Computed values

[DFT (PBEsol)] S2 Sb2 Se1 [Pnnm]: cell volume V = 263.2 Å³, number of atoms in the cell = 10
[PET-MAD-S 1.6+D3(BJ) (machine-learned potential)] cadmium mercury zinc sulfide Cd3Hg2Zn3S8 [P3m1]: cell volume V (16 atoms) = 366.6 Å³
[DFT (PBEsol)] Se2 Sr3 Te1 [P-3m1]: cell volume V (Z = 1) = 191.3 Å³
[HISS] intermetallic Mg3Rh2PtIn3 [P-62m]: cell volume V = 157.2 Å³, number of formula units Z = 1
[DFT (r2SCAN)] intermetallic ThTl [Fm-3m]: cell volume V (Z = 4) = 265.4 Å³
[r2SCAN+rVV10] Al1 Sb1 Se4 [I222]: cell volume V = 372.2 Å³, number of formula units Z = 2
[DFT (r2SCAN)] Mg3Ir8Ge4 [Pm-3m]: cell volume V (Z = 1) = 215.1 Å³
[r2SCAN+U] protactinium molybdenum oxide PaMo4O12 [I4/mmm]: cell volume V = 451.2 Å³, number of atoms in the cell = 34